DFT results

1. tetragonal Au<sub>3</sub>Nb<sub>2</sub>Ta (space group P4/mmm, #123), in the TaNb<sub>2</sub>Rh<sub>3</sub> lattice: HISS electronic density of states near the Fermi level (within about 0.2 eV) 0.426 states/eV per atom
2. TlYCl4 (space group C2/c): r2SCAN+rVV10 electron density-of-states effective mass 2.4 m_0, effective DOS N<sub>c</sub> (T = 300 K) 9.1e+19 per cm³, ΔE to next CB 0.06 eV, valence-band hole effective mass 1.6 m_0, DOS effective mass m*<sub>DOS</sub> (holes) 3.7 m_0, VB effective density of states at room temperature 1.8e+20 per cm³
3. Sb2OS2 (space group Cmc21), (110) surface, 7.4 Å film: vdW-DF-cx E<sub>vac</sub> − E<sub>CBM</sub> 3.66 eV
4. tetragonal Au<sub>2</sub>BaO<sub>4</sub> (space group I4<sub>1</sub>/a, #88), oxygen-site fluorine (F<sub>O</sub>), in equilibrium with the host's decomposition products: r2SCAN with HSE06 band edges (remark: further charges may be stable) E<sub>form</sub> (E<sub>F</sub> at midgap) 2.22 eV